Simulation summary

Compound, Symmetry, observed, Functional, Remark, Formation energy from the elements [eV atom⁻¹]
UGeO4, I41/amd, -, r²SCAN+U, -, -2.8
Ir6Al2B, Fm-3m, -, DFT (r2SCAN), -, -0.4
Zr2P2S, I4/mmm, -, DFT-PBEsol, -, -0.9
sphalerite-type CdSe, -, CdSe (P63mc): formation enthalpy = -32.6 kcal/mol (300 K), r²SCAN+rVV10, -, -0.7
TiFePdGa, F-43m, -, DFT (r2SCAN), -, -0.5
Mn2Al3, I4/mmm, Mn2Al3 (phase not stated): formation enthalpy = -15.3 kcal/mol (298 K), DFT (r2SCAN), -, -0.3
Ta4ReC4, I4/m, -, DFT (r2SCAN), -, -0.5
churchite-(Y) (YPO4·2H2O), -, -, r²SCAN+rVV10, -, -2.2
LiAgSe, P63/mmc, -, hybrid DFT (HSE06), -, -0.7
(NH4)2NaInF6, Fm-3m, -, r²SCAN+rVV10, -, -1.6
CaPt4Ge12, Im-3, -, DFT (r2SCAN), -, -0.3
Pb4ZnS4Se, R3m, -, DFT-PBEsol, -, -0.5
RhSiSe3Cl, P21/m, -, r²SCAN+rVV10, -, -0.7
SrMgCu2, P4/mmm, -, DFT (LDA), doubtful: it includes the strain energy of another functional's geometry, 0.1
Li2HgPdBr6, P1, -, r²SCAN+rVV10, -, -0.9
Li2CePmSe4, P2/m, -, DFT (r2SCAN), -, -1.9
Zr3Pd2, P4/mbm, -, DFT (r2SCAN), -, -0.5
YZrRu6B4, Pmmm, -, DFT (r2SCAN), -, -0.5
MgZrNi4, F-43m, -, DFT (LDA), -, -0.5
Sr2Li3Al4Si, P-4m2, -, DFT (LDA), doubtful: it includes the strain energy of another functional's geometry, -0.2
AlMo5, Cmmm, -, PET-OMat-S (machine-learned potential), -, -0.1
SrPdZn, P63/mmc, -, DFT (r2SCAN), -, -0.6
Fr2U3Se8, C2/m, -, r²SCAN+rVV10, -, -1.4
Cs3BiAs6Se12, P-3, -, DFT-PBEsol, -, -0.4